Simulation summary

When Ca2Co2RhIr2B4 (Fmmm) is calculated with r2SCAN, the bare Drude plasma energy is 3.12 eV, the minimum unscreened plasma energy over polarizations is 2.87 eV, the lowest plasmon energy is 15.13 eV, the solar absorptance at zero transmittance is 50 %, the VLT (10 nm film) is 33 % and the hyperbolic window width is 0.00 eV.
When AgOsF6 (R-3) is calculated with r2SCAN, the density-of-states mass of conduction electrons is 15 m_0, the effective DOS N_c (T = 300 K) is 1.5e+21 cm⁻³, the energy offset of the next same-spin conduction band is 0.01 eV, the m_h is 4.3 m_0, the m*_DOS,h is 5.5 m_0 and the N_V (300 K) is 3.2e+20 cm⁻³.
When FeV2O6 (C2/m) is calculated with r²SCAN+U, the effective mass of electrons along the crystallographic b axis is 2.5 m_0 and the m_e* along a is 8.2 m_0.
When CaPtV2O8 (P-3m1) is calculated with r2SCAN, the elastic constant C11 is 157 GPa, the elastic constant C12 is 87.3 GPa, the elastic constant C13 is 63.8 GPa, the elastic constant C33 is 115 GPa, the elastic constant C44 is 17.1 GPa and the elastic constant C14 is 12.1 GPa.
We ran r²SCAN+rVV10 on KYbSe2 (R-3m) and found that its DOS at E_F with SOC is 0.85 per eV per atom.
We ran r2SCAN on YbPdTl (P-62m) and found that its Yb 5d electron count per atom (filled states) is 1.7, its normalized first moment of the occupied Yb 5d projected density of states about E_F is -3.31 eV, its Yb 4f electron count per atom (filled states) is 13.7, its normalized first moment of the occupied Yb 4f projected density of states about E_F is -0.34 eV, its Pd 4d electron count per atom (filled states) is 9.3 and its normalized first moment of the occupied Pd 4d projected density of states about E_F is -3.10 eV.
When ZnAsP (R3m) is calculated with TM, the density of states N(E) averaged over approximately E_F ± 0.2 eV is 0.310 states/eV per atom and the ⟨v_F⟩ is 9.856 10⁵ m/s.
We ran r2SCAN on SmCuSi (P63/mmc) and found that its reflectance (λ = 450 nm) is 29 %, its reflectance (λ = 550 nm) is 36 %, its reflectance (λ = 633 nm) is 56 % and its reflectance (λ = 650 nm) is 57 %.
We ran r2SCAN on Sc3Ga4 (Immm) and found that its intraband plasma frequency is 3.67 eV, its RMS Fermi velocity is 4.48 ×10⁵ m/s, its product of electrical resistivity ρ and carrier mean free path λ is 17.3 ×10⁻¹⁶ Ω m², its min. plasma freq. is 1.90 eV, its maximum plasma energy ħω_p is 5.05 eV and its product of bulk resistivity and mean free path (ρ_0λ) along the optimal axis is 10.0 ×10⁻¹⁶ Ω m².
When Zr2RhPt3Si4 (P-4m2) is calculated with r2SCAN, the ε_1 at 633 nm is 10 and the imaginary relative permittivity (2nk) at 633 nm is 23.
We ran r²SCAN+rVV10 with HSE06 band edges on Nb substituting for Ti (NbTi) in Li3TlTiS4 (P-43m) and found that its unpaired-electron count n_unp at a net charge of +1 is 0.00, its unpaired-electron count n_unp at a net charge of 0 is 1 and its unpaired-electron count n_unp at a net charge of -1 is 2.
We ran GFN1-xTB (tight binding) on HfTi4N5 (Immm) (+1% [010] uniaxial strain) and found that its strain-induced change in total energy is 1.171 meV per atom and its applied uniaxial stress (σ > 0 for tension) is 2.955 GPa.
We ran HSE06 on Cs2BaCaZnSe4 (Cm) and found that its theoretical bandgap is 2.54 eV.
When C14H14Cl2CuN2 (P-1) is calculated with r²SCAN+rVV10, the volume is 10.3 Å3/atom.
When K4UPu3O12 (Immm) is calculated with r2SCAN, the density-of-states mass of conduction electrons is 1.7 m_0, the effective DOS N_c (T = 300 K) is 5.4e+19 cm⁻³, the energy offset of the next same-spin conduction band is 0.18 eV, the opposite-spin CB edge relative to the overall CB minimum is 0.60 eV, the m_h is 4.0 m_0 and the m*_DOS,h is 3.5 m_0.
We ran r2SCAN on Th2Mn6NiPtP24 (R-3) and found that its mass per unit volume is 6.01 g/cm^3, its formation energy with respect to competing phases is 45 meV per atom and its cohesive energy per atom is 4.17 eV atom⁻¹.
We ran r²SCAN+SOC on Ca substituting for Ba (CaBa) in BaAg2Sb2 (Cmme) (1/6 substitution) (remark: doubtful: it includes the strain energy of another functional's geometry) and found that its energy of substitution is 1.05 eV.
We ran r2SCAN on Pd3Ga (I4/mcm) and found that its DOS at E_F is 0.50 per eV per atom.
When LaMoAsO (P4/nmm) is calculated with r2SCAN (remark: metallic, and in good metals electrons carry most of the heat), the Pugh ratio (K/G) is 2.45, the longitudinal wave velocity is 4.80 km/s, the transverse acoustic velocity is 2.47 km/s, the average sound velocity is 2.77 km/s, the T_D is 310 K and the minimum lattice thermal conductivity κ_min is 0.77 W/m-K.
We ran r2SCAN on Mn2NF (C2/m) and found that its volume is 11.7 Å3/atom.
We ran r²SCAN+SOC on Cd2SnGeAs4 (I-4) (remark: The undoped crystal's own electrons and holes change the coefficient by 10 μV/K or more up to 10¹⁸ per cm³ at 300 K, up to 10¹⁹ at 600 K and up to 10²⁰ at 900 K, and the second set's often at heavier doping and lower temperature too. Those values, of which some even have their sign reversed, hang on the gap, and on giving electrons and holes the same relaxation time. r2SCAN usually makes a gap too narrow. HSE06 gives these bands a gap of 0.39 eV) and found that its σ/τ (undoped, 300 K) is 0.23 ×10¹⁸ per Ω m s, its σ/τ (undoped, 600 K) is 0.78 ×10¹⁸ per Ω m s and its σ/τ (undoped, 900 K) is 1.6 ×10¹⁸ per Ω m s.
When AlNS2Cl6 (P21/m) is calculated with r²SCAN+rVV10, the volume is 24.9 Å3/atom.
When CsP3O8 (P-3) is calculated with r²SCAN+SOC, the valence-band spin splitting is 0.00 meV, the linear-in-k valence-band spin-splitting parameter is 0.00 eV Å, the spin splitting of the conduction band is 0.00 meV and the k-linear conduction-band spin-splitting coefficient is 0.00 eV Å.
When TaCo3/GaN(000-1) is calculated with r²SCAN with HSE06 band edges (remark: this method failed its lab check), the electron barrier height is 0.51 eV and the hole barrier height is 2.64 eV.